* Zr4GaC2 (space group Cmcm, No. 63): r²SCAN ħω_p (intraband, unscreened) 3.38 eV, lowest principal unscreened plasma frequency 2.46 eV, lowest plasmon frequency 18.02 eV, absorptance averaged over the solar spectrum in the opaque limit 52 %, visible light transmittance of a 10 nm film 31 %, hyperbolic bandwidth 0.00 eV
* RhIr2InB (space group P4/mmm): r²SCAN per-atom electron population of the occupied Rh(4d) states 8.3, centre of gravity of the occupied Rh 4d states with respect to the Fermi energy -2.89 eV, per-atom electron population of the occupied Ir(5d) states 8.0, centre of gravity of the occupied Ir 5d states with respect to the Fermi energy -3.18 eV, per-atom electron population of the occupied In(5s) states 1.1, centre of gravity of the occupied In 5s states with respect to the Fermi energy -6.92 eV
* breyite (CaSiO3) (space group P-1), S substituting for O (site 1 of 9), 1 in 36: GGA-PBEsol substitution energy 3.93 eV
* kesterite Cu2ZnSnSe4 (space group I-4), Zn vacancy, in the growth that favours it most: r2SCAN with HSE06 band edges (remark: further charges may be stable) formation energy (EF = Eg/2) 1.09 eV
* HfZn3 (space group Cmcm, No. 63): r²SCAN ħω_p (intraband, unscreened) 4.75 eV, lowest principal unscreened plasma frequency 3.97 eV, lowest plasmon frequency 14.34 eV, −ε1/ε2 at 633 nm 0.02, absorptance averaged over the solar spectrum in the opaque limit 43 %, visible light transmittance of a 10 nm film 24 %
* La2NiSb (space group Pnma): GGA-PBEsol V/N 26.5 Å^3/atom
* Mg8Au3Bi2 (space group Cmmm, No. 65): WC N(E) within ~0.4 eV of EF 0.266 states/eV per atom
* MgGa2TeS6 (space group C2/c, No. 15): r²SCAN average electron effective mass 0.86 m_e